{"formula": "Sc3TaCo4", "sg": "Pmmm", "xc": "r2SCAN", "distance to the convex hull [meV per atom]": 5, "E_coh per atom [eV per atom]": 5.17, "total density of states (TDOS) at EF [per eV per atom]": 0.32, "band-structure Sommerfeld coefficient γ_band [mJ/(mol K²)]": 6.08, "crystal density [g/cc]": 7.53, "spin-orbit-corrected formation energy per atom [eV per atom]": -0.303}
{"formula": "orthorhombic Zr₄C₂Sb", "sg": "Cmcm", "xc": "r2SCAN", "distance to the convex hull [meV per atom]": 68, "E_coh per atom [eV per atom]": 6.65, "total density of states (TDOS) at EF [per eV per atom]": 0.29, "band-structure Sommerfeld coefficient γ_band [mJ/(mol K²)]": 4.83, "crystal density [g/cc]": 7.00, "spin-orbit-corrected formation energy per atom [eV per atom]": -0.863}